First-principles data

compound  functional  theoretical Kohn–Sham gap change on transformation to the zincblende phase [eV]  volume difference of the zinc-blende polymorph relative to the original structure [%]
B1 CaPo  the relaxation of a second structure type (r2SCAN)  0.94  36.3